r2SCAN meta-GGA gives amorphous Mg0.6Zr0.4O1.4 on GaN (remark: a learned potential made the glass) a density of the dielectric of 4.091 g/cm³ and an ε$_{inf}$ (insulator) of 3.584.
r2SCAN meta-GGA predicts that amorphous Hf0.8Ca0.2O1.8 on GaN (remark: a learned potential made the glass) has a density of the dielectric of 7.705 g/cm³ and an ε$_{inf}$ (insulator) of 3.815.
r2SCAN meta-GGA predicts that a-Al$_{0.6}$Si$_{0.4}$O$_{1.03}$N$_{0.44}$ on top of InP (remark: a learned potential made the glass; this method failed its lab check) has a density of the dielectric of 2.577 g/cm³ and an ε$_{inf}$ (insulator) of 2.729.
r2SCAN meta-GGA predicts that a-GaLaO$_{3}$ on top of GaN (remark: a learned potential made the glass) has a density of the dielectric of 5.607 g/cm³ and an ε$_{inf}$ (insulator) of 3.736.